DFT results

formula & space group & case & functional & result \\
\hline
Y2PtSi3 & P6/mmm & Au substituting for Pt, 1 in 4 & SOGGA & electronic density of states near the Fermi level (within about 0.4 eV) 0.337 states/eV per atom \\
CuNa2CsO2 & Pnnm & - & r2SCAN + SOC & r²SCAN bandgap including SOC 2.11 eV \\
Y3Te2S2 & C2/m & - & r2SCAN+rVV10 & electron occupation of the 4d subshell per yttrium atom 2.0; electron occupation of the 5s subshell per tellurium atom 1.7; occupied Te 5s band center relative to the Fermi level -11.67 eV; electron occupation of the 5p subshell per tellurium atom 4.5; occupied Te 5p band center relative to the Fermi level -3.16 eV; electron occupation of the 3p subshell per sulfur atom 4.7 \\
Cu2LuAs2 & P-3m1 & - & LDA+U & electronic density of states near the Fermi level (within about 0.2 eV) 0.392 states/eV per atom \\